compound	symmetry	system	functional	remark	result	experimental value
AgYSeS	P21, #4	temp. 300 K	r²SCAN	-	lattice thermal conductivity κL 1.4 W/m-K; lattice contribution to thermal conductivity in the isotopically pure limit 1.5 W/m-K; lattice thermal conductivity including grain-boundary scattering (100 nm grains) 1.1 W/m-K; lattice thermal diffusivity 0.85 mm²/s; volumetric heat capacity at constant volume 1.70 MJ/(m³ K); heat-capacity-weighted anharmonic linewidth-to-frequency ratio in percent 4.0	-
alpha-TiNBr	Pmmn	at 600 K	r²SCAN+rVV10	-	κL along a 7.8 W/m-K; b-axis lattice thermal conductivity 5.7 W/m-K; c-axis lattice thermal conductivity 0.65 W/m-K	-
Mn2CaSr3O8	P4mm, #99	temp. 300 K	r²SCAN+U	-	lattice thermal conductivity κL 4.4 W/m-K; lattice contribution to thermal conductivity in the isotopically pure limit 4.4 W/m-K; lattice thermal conductivity including grain-boundary scattering (100 nm grains) 3.5 W/m-K; lattice thermal diffusivity 1.6 mm²/s; volumetric heat capacity at constant volume 2.67 MJ/(m³ K); heat-capacity-weighted anharmonic linewidth-to-frequency ratio in percent 4.8	-
As2Se3	C2/m, #12	temp. 300 K	r²SCAN+rVV10	-	lattice thermal conductivity κL 1.3 W/m-K; lattice contribution to thermal conductivity in the isotopically pure limit 1.3 W/m-K; lattice thermal conductivity including grain-boundary scattering (100 nm grains) 1.1 W/m-K; lattice thermal diffusivity 0.81 mm²/s; volumetric heat capacity at constant volume 1.65 MJ/(m³ K); heat-capacity-weighted anharmonic linewidth-to-frequency ratio in percent 4.9	As2Se3 (phase not stated): thermal conductivity = 1.4 W/(m K) (polycrystal, 300 K, approximate value)
GeSiTe3	P-31m, #162	temp. 300 K	r²SCAN+rVV10	metallic, and in good metals electrons carry most of the heat; the lattice part leaves out scattering by electrons, so may be too high	κL along a 3.0 W/m-K; b-axis lattice thermal conductivity 3.0 W/m-K; c-axis lattice thermal conductivity 1.0 W/m-K	-
tetragonal spinel Cu2GeO4	-	temp. 600 K	r²SCAN	-	lattice thermal conductivity κL 9.1 W/m-K; lattice contribution to thermal conductivity in the isotopically pure limit 9.2 W/m-K; lattice thermal conductivity including grain-boundary scattering (100 nm grains) 6.6 W/m-K; lattice thermal diffusivity 2.6 mm²/s; volumetric heat capacity at constant volume 3.53 MJ/(m³ K); heat-capacity-weighted anharmonic linewidth-to-frequency ratio in percent 2.4	-
EuMg2Sb2	P-3m1	at 600 K	r²SCAN+rVV10	-	κL along a 2.8 W/m-K; b-axis lattice thermal conductivity 2.8 W/m-K; c-axis lattice thermal conductivity 2.9 W/m-K	-
NiCoSi4	P4/mmm, #123	temp. 600 K	r²SCAN	metallic, and in good metals electrons carry most of the heat; by r2SCAN, their part is 120 W/(m K) at 300 K; the lattice part leaves out scattering by electrons, so may be too high	κL along a 18 W/m-K; b-axis lattice thermal conductivity 18 W/m-K; c-axis lattice thermal conductivity 17 W/m-K	-
orthorhombic perovskite RhTbO3	-	temp. 600 K	r²SCAN	-	lattice thermal conductivity κL 2.7 W/m-K; lattice contribution to thermal conductivity in the isotopically pure limit 2.7 W/m-K; lattice thermal conductivity including grain-boundary scattering (100 nm grains) 2.3 W/m-K; lattice thermal diffusivity 0.80 mm²/s; volumetric heat capacity at constant volume 3.37 MJ/(m³ K); heat-capacity-weighted anharmonic linewidth-to-frequency ratio in percent 4.8	-
SnF4	I41/a, #88	temp. 300 K	r²SCAN	-	lattice thermal conductivity κL 4.2 W/m-K; lattice contribution to thermal conductivity in the isotopically pure limit 4.3 W/m-K; lattice thermal conductivity including grain-boundary scattering (100 nm grains) 3.2 W/m-K; lattice thermal diffusivity 1.5 mm²/s; volumetric heat capacity at constant volume 2.85 MJ/(m³ K); heat-capacity-weighted anharmonic linewidth-to-frequency ratio in percent 3.2	-
distorted perovskite HfCaS3	-	temp. 600 K	r²SCAN	-	lattice thermal conductivity κL 1.3 W/m-K; lattice contribution to thermal conductivity in the isotopically pure limit 1.3 W/m-K; lattice thermal conductivity including grain-boundary scattering (100 nm grains) 1.1 W/m-K; lattice thermal diffusivity 0.70 mm²/s; volumetric heat capacity at constant volume 1.85 MJ/(m³ K); heat-capacity-weighted anharmonic linewidth-to-frequency ratio in percent 5.9	-
YSF	R-3m	at 600 K	r²SCAN	-	κL along a 3.1 W/m-K; b-axis lattice thermal conductivity 3.1 W/m-K; c-axis lattice thermal conductivity 2.6 W/m-K	-